First-principles data

When InGaS2 in I4/mcm is calculated with r2SCAN meta-GGA, the interband transition threshold is 0.38 eV, the solar absorptance of an opaque sample is 70 %, the luminous transmittance T_lum for a 10 nm thin film is 72 %, the hyperbolic spectral bandwidth Δ(ħω) is 0.00 eV and the average imaginary part of the interband relative permittivity (800–2500 nm) is 8.6. We ran r²SCAN+rVV10 on monoclinic SnPdSe4 in P2/m and found that its interband transition threshold is 0.39 eV, its solar absorptance of an opaque sample is 50 %, its luminous transmittance T_lum for a 10 nm thin film is 25 %, its hyperbolic spectral bandwidth Δ(ħω) is 0.00 eV and its average imaginary part of the interband relative permittivity (800–2500 nm) is 16.